Simulation summary

r2SCAN gives PtMg₅ in P6̄2m (remark: metallic, and in good metals electrons carry most of the heat) a bulk over shear modulus of 2.43, a longitudinal sound speed of 4.61 km/s, a transverse sound speed of 2.38 km/s, a mean sound speed of 2.66 km/s, a Debye temperature of 298 K and a minimum lattice thermal conductivity of 0.74 W/(m K).
r2SCAN gives ZnRh₄Sc₃ in R3̄m (remark: metallic, and in good metals electrons carry most of the heat) a bulk over shear modulus of 2.41, a longitudinal sound speed of 5.49 km/s, a transverse sound speed of 2.84 km/s, a mean sound speed of 3.17 km/s, a Debye temperature of 378 K and a minimum lattice thermal conductivity of 0.99 W/(m K).
r2SCAN gives Pd₆Sc₅Y in Cmmm (remark: metallic, and in good metals electrons carry most of the heat) a bulk over shear modulus of 3.21, a longitudinal sound speed of 4.78 km/s, a transverse sound speed of 2.24 km/s, a mean sound speed of 2.53 km/s, a Debye temperature of 284 K and a minimum lattice thermal conductivity of 0.74 W/(m K).
r2SCAN gives MgZr5Sn3 in P63/mcm (remark: metallic, and in good metals electrons carry most of the heat) a bulk over shear modulus of 2.20, a longitudinal sound speed of 4.90 km/s, a transverse sound speed of 2.61 km/s, a mean sound speed of 2.92 km/s, a Debye temperature of 310 K and a minimum lattice thermal conductivity of 0.72 W/(m K).
r2SCAN gives TiRh4Zn3 in I4/mmm (remark: metallic, and in good metals electrons carry most of the heat) a bulk over shear modulus of 2.48, a longitudinal sound speed of 5.58 km/s, a transverse sound speed of 2.86 km/s, a mean sound speed of 3.20 km/s, a Debye temperature of 400 K and a minimum lattice thermal conductivity of 1.1 W/(m K).
r2SCAN gives Cu₃Pt₁₂Fe in P4/mmm (remark: metallic, and in good metals electrons carry most of the heat) a bulk over shear modulus of 3.07, a longitudinal sound speed of 4.36 km/s, a transverse sound speed of 2.08 km/s, a mean sound speed of 2.34 km/s, a Debye temperature of 285 K and a minimum lattice thermal conductivity of 0.80 W/(m K).
r2SCAN predicts that LaPdCuSi2 in I-4m2 (remark: metallic, and in good metals electrons carry most of the heat) has a bulk over shear modulus of 1.86, a longitudinal sound speed of 5.52 km/s, a transverse sound speed of 3.09 km/s, a mean sound speed of 3.44 km/s, a Debye temperature of 392 K and a minimum lattice thermal conductivity of 0.96 W/(m K).
r2SCAN+rVV10 predicts that Ga2CrS4 in P-1 has a bulk over shear modulus of 1.77, a longitudinal sound speed of 4.38 km/s, a transverse sound speed of 2.49 km/s, a mean sound speed of 2.77 km/s, a Debye temperature of 303 K and a minimum lattice thermal conductivity of 0.70 W/(m K).
r2SCAN predicts that Rh₆VMg₅ in Cmmm (remark: metallic, and in good metals electrons carry most of the heat) has a bulk over shear modulus of 1.97, a longitudinal sound speed of 5.60 km/s, a transverse sound speed of 3.08 km/s, a mean sound speed of 3.44 km/s, a Debye temperature of 420 K and a minimum lattice thermal conductivity of 1.1 W/(m K).
r2SCAN+rVV10 predicts that MnCuP₂S₆ in C2 has a bulk over shear modulus of 1.83, a longitudinal sound speed of 4.25 km/s, a transverse sound speed of 2.39 km/s, a mean sound speed of 2.66 km/s, a Debye temperature of 293 K and a minimum lattice thermal conductivity of 0.69 W/(m K).
r2SCAN predicts that ZnAg₃Ca₂ in Cm (remark: metallic, and in good metals electrons carry most of the heat) has a bulk over shear modulus of 2.85, a longitudinal sound speed of 3.72 km/s, a transverse sound speed of 1.82 km/s, a mean sound speed of 2.04 km/s, a Debye temperature of 216 K and a minimum lattice thermal conductivity of 0.52 W/(m K).
r2SCAN predicts that CaGa2Sn in P4/mmm (remark: metallic, and in good metals electrons carry most of the heat) has a bulk over shear modulus of 2.42, a longitudinal sound speed of 3.71 km/s, a transverse sound speed of 1.92 km/s, a mean sound speed of 2.15 km/s, a Debye temperature of 228 K and a minimum lattice thermal conductivity of 0.53 W/(m K).
r2SCAN predicts that AuCu₃La₃ in Imm2 (remark: metallic, and in good metals electrons carry most of the heat) has a bulk over shear modulus of 4.14, a longitudinal sound speed of 3.08 km/s, a transverse sound speed of 1.32 km/s, a mean sound speed of 1.49 km/s, a Debye temperature of 153 K and a minimum lattice thermal conductivity of 0.38 W/(m K).
r2SCAN gives RuNiLa₂B₂N₂ in P4̄m2 (remark: metallic, and in good metals electrons carry most of the heat) a bulk over shear modulus of 2.39, a longitudinal sound speed of 5.99 km/s, a transverse sound speed of 3.10 km/s, a mean sound speed of 3.47 km/s, a Debye temperature of 435 K and a minimum lattice thermal conductivity of 1.2 W/(m K).
r2SCAN gives YAsO in Imm2 (remark: metallic, and in good metals electrons carry most of the heat) a bulk over shear modulus of 2.59, a longitudinal sound speed of 5.19 km/s, a transverse sound speed of 2.62 km/s, a mean sound speed of 2.94 km/s, a Debye temperature of 331 K and a minimum lattice thermal conductivity of 0.83 W/(m K).
r2SCAN gives Al₄₅V₇ in C2/m (remark: metallic, and in good metals electrons carry most of the heat) a bulk over shear modulus of 1.47, a longitudinal sound speed of 7.97 km/s, a transverse sound speed of 4.76 km/s, a mean sound speed of 5.27 km/s, a Debye temperature of 625 K and a minimum lattice thermal conductivity of 1.5 W/(m K).